Simulation summary

AlInP2 (100) [zincblende (110)] on CaZn2P2 (10-11) by r2SCAN+rVV10 -> interfacial work of separation 0.59 J m⁻², closest atomic contact across the interface 2.36 Å, potential step due to the interface dipole 0.88 eV
PbS (100) on InSb (100) by r2SCAN+rVV10 -> interfacial work of separation 0.50 J m⁻², closest atomic contact across the interface 2.66 Å
Y2O3 (110) on GeAsSe (001) by r2SCAN+rVV10 -> interfacial work of separation 0.393 J m⁻², closest atomic contact across the interface 2.84 Å, potential step due to the interface dipole -0.487 eV
CoPt (001) on In (110) by r2SCAN+rVV10 -> interfacial work of separation 2.80 J m⁻², closest atomic contact across the interface 2.68 Å, contact potential difference 1.15 eV
Pm-3m HoHg(110) on Fm-3m PbS(110) by r2SCAN+rVV10 (remark: this method failed a lab check: work of separation) -> interfacial work of separation 1.54 J m⁻²
K3OI (100) on Ca4Bi2O (001) by r2SCAN+rVV10 -> interfacial work of separation 0.93 J m⁻², closest atomic contact across the interface 2.18 Å, potential step due to the interface dipole -3.12 eV
cubic CdS (110) on MgTe2O5 (110), lattice match 2 by r2SCAN+rVV10 -> interfacial work of separation 0.542 J m⁻², closest atomic contact across the interface 2.39 Å, potential step due to the interface dipole 0.673 eV
P41212 TeO2(110) on Fm-3m CaF2(111) by r2SCAN+rVV10 -> interfacial work of separation 0.351 J m⁻², closest atomic contact across the interface 2.41 Å, potential step due to the interface dipole -0.700 eV
film of Cr (110) on Si-terminated La2SiO5 (010) (X1 oxyorthosilicate type) by r2SCAN+rVV10 (remark: the interface didn't stay intact; this method failed a lab check: a work of adhesion's change between two substrates) -> interfacial work of separation 1.42 J m⁻², work of adhesion (capped at twice the metal surface energy) 1.42 J m⁻², contact angle (CA) 123 deg
Nb2GaC (0001) on BaNbO3 (100) by r2SCAN+rVV10 -> interfacial work of separation 2.63 J m⁻², closest atomic contact across the interface 2.13 Å, contact potential difference 2.38 eV
Im-3m Fe(100) on Fm-3m InTe(100) by r2SCAN+rVV10 -> interfacial work of separation 1.67 J m⁻², closest atomic contact across the interface 2.62 Å, contact potential difference -0.44 eV
film of CuPd (110) on Y2SiO5 (001) (X2 oxyorthosilicate type) by r2SCAN+rVV10 (remark: this method failed a lab check: a work of adhesion's change between two substrates) -> interfacial work of separation 1.09 J m⁻², work of adhesion (capped at twice the metal surface energy) 1.09 J m⁻², contact angle (CA) 116 deg
monoclinic Al2O3 (100) on Na2O (110) by r2SCAN+rVV10 -> interfacial work of separation 1.22 J m⁻², closest atomic contact across the interface 1.96 Å, potential step due to the interface dipole 3.53 eV
TmIn3 (100) on CaO (100) by r2SCAN+rVV10 (remark: this method failed a lab check: work of separation) -> interfacial work of separation 0.761 J m⁻²
Fm-3m CoSi2(110) on P6/mmm TiB2(10-11) by r2SCAN+rVV10 -> interfacial work of separation 3.60 J m⁻², closest atomic contact across the interface 2.07 Å, contact potential difference 0.48 eV
KMgF3 (100) on LaOF (001) by r2SCAN+rVV10 -> interfacial work of separation 1.47 J m⁻², closest atomic contact across the interface 1.88 Å, potential step due to the interface dipole -1.88 eV
Y2BiO2 (101) on CaAg (010) by r2SCAN+rVV10 -> interfacial work of separation 1.35 J m⁻², closest atomic contact across the interface 2.24 Å, contact potential difference 1.09 eV
VB (111) on AlInN2 (110) [wurtzite (10-10)] by r2SCAN+rVV10 (remark: this method failed a lab check: work of separation) -> interfacial work of separation 2.75 J m⁻²
NaCl (100) on MgGeP2 (110) by r2SCAN+rVV10 -> interfacial work of separation 0.367 J m⁻², closest atomic contact across the interface 2.54 Å, potential step due to the interface dipole -1.24 eV
Pbcn MgTe2O5(001) on Pm-3m BaSnO3(110) by r2SCAN+rVV10 -> interfacial work of separation 0.623 J m⁻², closest atomic contact across the interface 2.04 Å, potential step due to the interface dipole -1.17 eV
Pt (111) on Hf2N2S (0001) by r2SCAN+rVV10 (remark: this method failed a lab check: work of separation) -> interfacial work of separation 2.14 J m⁻²
Im-3m Mo(100) on P4/mmm TiAlN2(001) [rock salt (100)] by r2SCAN+rVV10 -> interfacial work of separation 3.62 J m⁻², closest atomic contact across the interface 2.28 Å, contact potential difference 2.29 eV
Hf2Te (001) on LaMg (110) by r2SCAN+rVV10 -> interfacial work of separation 1.48 J m⁻², closest atomic contact across the interface 2.92 Å, contact potential difference 0.209 eV
YPt2 (100) on AgIn5Se8 (001) by r2SCAN+rVV10 (remark: this method failed a lab check: work of separation) -> interfacial work of separation 1.88 J m⁻²
I-4 ZnGa2Te4(100) on P4/nmm BaZrN2(001) by r2SCAN+rVV10 -> interfacial work of separation 0.55 J m⁻², closest atomic contact across the interface 2.17 Å, potential step due to the interface dipole 3.26 eV
Ti2AlN (0001) on Ag2SiO3 (010) by r2SCAN+rVV10 (remark: this method failed a lab check: work of separation) -> interfacial work of separation 3.90 J m⁻²
V5Si3 (101) on Nb6C5 (11-1) by r2SCAN+rVV10 -> interfacial work of separation 4.67 J m⁻², closest atomic contact across the interface 1.96 Å, contact potential difference 0.238 eV
TiAl (101) on Y3TaO7 (110) by r2SCAN+rVV10 (remark: this method failed a lab check: work of separation) -> interfacial work of separation 1.92 J m⁻²
ZrIr3 (110) on cubic LaAlO3 (110) by r2SCAN+rVV10 (remark: this method failed a lab check: work of separation) -> interfacial work of separation 2.19 J m⁻²
Pnma Sr3SiO(001) on Fd-3m Ge(110), fit 2 by r2SCAN+rVV10 -> interfacial work of separation 1.82 J m⁻², closest atomic contact across the interface 2.29 Å, potential step due to the interface dipole -2.49 eV
Be (0001) on Sc5Si3 (0001) by r2SCAN+rVV10 -> interfacial work of separation 2.47 J m⁻², closest atomic contact across the interface 2.35 Å, contact potential difference 1.21 eV
MgF2 (110) on Lu2Si2O7 (010) by r2SCAN+rVV10 -> interfacial work of separation 1.13 J m⁻², closest atomic contact across the interface 1.99 Å, potential step due to the interface dipole 1.16 eV